Crystal; Symmetry; System; Theory; Remark; Result
orthorhombic Na(NH3)2NH2; C2221; -; r2SCAN+rVV10; -; "me* along b 0.40 m_e; conduction-band effective mass along a 0.48 m_e; electron effective mass along the c axis 0.53 m_e"
monoclinic C9H8Br2O; P21/c; -; hybrid DFT (HSE06); -; calculated energy band gap 4.8 eV
amorphous Al0.61P0.25Si0.14O1.82; -; -; r2SCAN+rVV10; a learned potential made the glass; "300 K min. thermal conductivity (Cahill-Pohl) 1.2 W/mK; Cahill-Pohl minimum thermal conductivity at high temperature 1.5 W/mK; longitudinal acoustic (LA) sound velocity vLA 6.55 km s⁻¹; vT 3.75 km s⁻¹"
monoclinic BaMg3Al; P21/m; -; DFT (r2SCAN); -; "400–700 nm absorption cross section per volume of a sphere in water in the small-particle limit 14 μm²/μm³; 700–1350 nm absorption cross section per volume of a sphere in water in the small-particle limit 4.9 μm²/μm³"
W3Pt11; Amm2; -; DFT (r2SCAN); -; "unscreened Drude plasma frequency ħω_p 2.81 eV; lowest of the three principal unscreened plasma energies 2.29 eV; solar absorptance of an opaque sample 37 %; visible light transmittance of a 10 nm film 11 %; hyperbolic window width 0.00 eV; mean imaginary part of the interband dielectric function from 800 to 2500 nm 52"
rhombohedral Rb6RuF12; R-3; -; DFT (r2SCAN); -; "convex hull distance ΔE_hull 70 meV/atom; E_coh 3.59 eV atom⁻¹; crystallographic density Dx 3.03 g cm⁻³"
tetragonal Ti2Rh (110) surface; I4/mmm; terminated by Ti2Rh over Ti2Rh; DFT (r2SCAN); -; surface energy γ 2.3 J/m^2
trigonal K3AcNb2O8; P-3m1; -; r2SCAN shifted to the HSE06 gap; -; "zero-frequency electronic refractive index 1.76; clamped-ion dielectric permittivity ε(∞) 3.08; refractive index n (λ = 589 nm) 1.78; long-wavelength birefringence 0.066; birefringence Δn at 589 nm 0.070; V-number 38"
tetragonal Y2Ti2Ge2N; I4/mmm; -; DFT (r2SCAN); -; ΔEf -1.2 eV atom⁻¹
triclinic C20H18O; P-1; -; hybrid DFT (HSE06); -; "calculated Eg^dir 3.35 eV; calculated Eg^SOC 3.27 eV"
cubic indium sesquioxide; -; N in an interstitial position; r2SCAN with HSE06 band edges; further charges may be stable; "(2+/+) double donor level above the valence band 1.64 eV; (2+/+) double donor level below the conduction band 0.95 eV; (+/0) donor level above the valence band 2.19 eV; (+/0) donor level below the conduction band 0.41 eV"
La4Si2O7S3; I41/amd; -; DFT (r2SCAN); -; ΔEf -3.2 eV atom⁻¹
tetragonal CuBSe2(101) on a tetragonal HfO2(100) substrate; -; -; r2SCAN+rVV10; -; "work of separation 0.83 J/m^2; minimum interfacial distance 1.94 Å; interfacial dipole energy 1.00 eV"
rhombohedral FrK2Ag3As2; R-3m; -; r2SCAN+rVV10; -; "convex hull distance ΔE_hull 0.0 meV/atom; crystallographic density Dx 5.62 g cm⁻³; SOC-corrected formation energy -0.435 eV atom⁻¹"
BaLa2Sc2O7; P42/mnm; at 600 K; DFT (r2SCAN); -; "third- to second-order force ratio F3/F2 in percent at classical thermal displacements 19; percentage share of four-phonon interactions in the scattering of heat-conducting phonons 10; percentage contribution of tunneling to thermal conductivity 42"
trigonal Ba3ScTa2O9; P-3m1; -; DFT (r2SCAN); -; "O 2p orbital occupancy per atom 5.0; O 2p-band center vs. EF (occupied states) -5.84 eV"